Simulation summary

r2SCAN run on Ac₂Ni₂Ga (space group Immm) finished: volume of the conventional unit cell = 228.3 Å³, number of atoms in the cell = 10
PBEsol run on LiBa₄B₃N₆ (space group Im3̄m) finished: volume of the conventional unit cell = 469.6 Å³, number of formula units Z = 2
r2SCAN+rVV10 run on Ga₂GeSe (space group I4̄2d) finished: volume of the conventional unit cell = 375.2 Å³, number of atoms in the cell = 16
PBEsol run on anatase-type SnO2 (space group I41/amd) finished: volume of the conventional unit cell (Z = 4) = 165.1 Å³
PBE0+SOC run on Na₂Ga₂SeTe₃ (space group C2) finished: volume of the conventional unit cell = 513.4 Å³, number of formula units Z = 2, volume per atom = 32.09 Å³
PBEsol run on RbNaCd₂Bi₂ (space group P4mm) finished: volume of the conventional unit cell = 198.5 Å³, number of formula units Z = 1
r2SCAN run on Rb₂Zn(N₃)₄ (space group Pca2₁) finished: volume of the conventional unit cell = 996.6 Å³, number of atoms in the cell = 60
optPBE-vdW run on Pt₂RhAl (space group P4/mmm) finished: volume of the conventional unit cell = 59.42 Å³, number of atoms in the cell = 4
r2SCAN run on Ba₃AgAu₃ (space group Imm2) finished: volume of the conventional unit cell = 449.5 Å³, number of atoms in the cell = 14, volume per atom = 32.11 Å³
PBE run on LaPt₂GeSi (space group P4/nmm) finished: volume of the conventional unit cell = 191.4 Å³, number of atoms in the cell = 10
HISS run on TaPd (space group P4/nmm) finished: volume of the conventional unit cell = 64.99 Å³, number of formula units Z = 2, volume per atom = 16.25 Å³
r2SCAN run on ZrAu2Al2 (space group F-43m) finished: volume of the conventional unit cell (Z = 24) = 2124 Å³
r2SCAN run on Y₂Ni₄Ga₃Ge (space group P4̄m2) finished: volume of the conventional unit cell (Z = 1) = 159.5 Å³, volume per atom = 15.95 Å³
r2SCAN+rVV10 run on BiTeI (bismuth telluroiodide) (space group P3m1) finished: volume of the conventional unit cell (Z = 1) = 115.9 Å³
r2SCAN run on ScSbO₃ (space group R3̄) finished: volume of the conventional unit cell (hexagonal axes) = 511.8 Å³, number of atoms in the cell = 30
r2SCAN run on Ga₇P₂As₅ (space group R3m) finished: volume of the conventional unit cell (hexagonal axes) = 924.4 Å³, number of atoms in the cell = 42